| compound | space group | theory | reflectance (450 nm) [%] | reflectance (550 nm) [%] | reflectance (633 nm) [%] | reflectance (650 nm) [%] |
|---|---|---|---|---|---|---|
| B4NdRh4 | #137 | r²SCAN | 53 | 51 | 52 | 53 |
| BaCaGe2Ni3 | #51 | r²SCAN | 46 | 50 | 50 | 52 |
| Fe3MnZr2 | #194 | r²SCAN | 55 | 59 | 59 | 59 |
| TiNbVW | F-43m | r²SCAN | 51 | 54 | 56 | 57 |
| Ir2NiPt | #25 | r²SCAN | 74 | 75 | 77 | 77 |
| GaLa3Ni3 | #63 | r²SCAN | 57 | 57 | 59 | 59 |
| SrPd9Ge2 | I41/amd | r²SCAN | 58 | 58 | 60 | 60 |
| Ca3Ga4Pd4 | #217 | r²SCAN | 50 | 49 | 72 | 74 |
| Ag2Ga2In | #194 | r²SCAN | 83 | 82 | 78 | 78 |
| Ca4MgAg | P4/mmm | r²SCAN | 54 | 68 | 80 | 81 |
| Ca2Ga3Pt4Sb | #115 | r²SCAN | 55 | 61 | 68 | 69 |
| LaY2Cu2Ga2 | R-3m | r²SCAN | 44 | 51 | 53 | 53 |
| YIr3B2 | P6/mmm | r²SCAN | 46 | 57 | 55 | 53 |
| Pt3Sn2 | #63 | r²SCAN | 53 | 51 | 55 | 56 |
| Nb2Pd | P4/nmm | r²SCAN | 56 | 62 | 61 | 61 |
| IrMg2Rh2Zn5 | #127 | r²SCAN | 45 | 43 | 43 | 43 |
| AgCa2Ge4Pd3 | #115 | r²SCAN | 50 | 67 | 73 | 74 |
| PdSb2Sc6 | #189 | r²SCAN | 36 | 39 | 42 | 43 |
| As3Sb | #160 | r2SCAN+rVV10 | 61 | 58 | 58 | 58 |
| Ga16La4Pt3 | #123 | r²SCAN | 60 | 61 | 62 | 62 |
| CaPd12Bi3 | P4/mmm | r²SCAN | 63 | 65 | 64 | 63 |
| GeInSr | #194 | r²SCAN | 47 | 48 | 50 | 50 |
| Al2Ge2Y | #164 | r²SCAN | 46 | 44 | 43 | 43 |
| Sc6Ni5Pd | Cmmm | r²SCAN | 36 | 33 | 41 | 44 |